Simulation summary

formula	symmetry	method	result
Ge1 Pt1 Y1	Imm2	r2SCAN	distance to the convex hull 0.0 meV atom⁻¹; cohesive energy per atom 5.80 eV per atom; density of states at the Fermi level 0.30 per eV per atom; bare electronic specific heat coefficient γ 2.16 mJ/(mol K²); density ρ 10.17 g/cm3; formation energy with SOC -1.223 eV per atom
Au1 Ba6 Zn5	Cmmm	r2SCAN	distance to the convex hull 40 meV atom⁻¹; cohesive energy per atom 2.17 eV per atom; density of states at the Fermi level 0.81 per eV per atom; bare electronic specific heat coefficient γ 22.9 mJ/(mol K²); density ρ 5.57 g/cm3; formation energy with SOC -0.252 eV per atom
Sc1 Zr5	P-62m	r2SCAN	distance to the convex hull 13 meV atom⁻¹; cohesive energy per atom 5.42 eV per atom; density of states at the Fermi level 0.64 per eV per atom; bare electronic specific heat coefficient γ 9.00 mJ/(mol K²); density ρ 5.89 g/cm3
Ni12 Sb1 Sn3	P4/mmm	r2SCAN	distance to the convex hull 5 meV atom⁻¹; cohesive energy per atom 4.39 eV per atom; density of states at the Fermi level 0.27 per eV per atom; bare electronic specific heat coefficient γ 10.2 mJ/(mol K²); density ρ 9.78 g/cm3; formation energy with SOC -0.126 eV per atom
Ca1 Ge4 Na1 Rh4	P4/mmm	r2SCAN	distance to the convex hull 3 meV atom⁻¹; cohesive energy per atom 4.75 eV per atom; density of states at the Fermi level 0.31 per eV per atom; bare electronic specific heat coefficient γ 7.2 mJ/(mol K²); density ρ 7.16 g/cm3
Ga2 Ir1 La1 Ru1	I-4m2	r2SCAN	distance to the convex hull 0.0 meV atom⁻¹; cohesive energy per atom 5.29 eV per atom; density of states at the Fermi level 0.32 per eV per atom; bare electronic specific heat coefficient γ 3.80 mJ/(mol K²); density ρ 10.08 g/cm3; formation energy with SOC -0.672 eV per atom
Al3 Mn1 Ni2	P4/mmm	r2SCAN	distance to the convex hull 8 meV atom⁻¹; cohesive energy per atom 4.44 eV per atom; density of states at the Fermi level 0.42 per eV per atom; bare electronic specific heat coefficient γ 5.94 mJ/(mol K²); density ρ 5.64 g/cm3
Cr1 Hf3 S8	R-3m	r²SCAN+rVV10	distance to the convex hull 92 meV atom⁻¹; cohesive energy per atom 5.52 eV per atom; density of states at the Fermi level 0.50 per eV per atom; bare electronic specific heat coefficient γ 14.3 mJ/(mol K²); density ρ 5.41 g/cm3; formation energy with SOC -1.489 eV per atom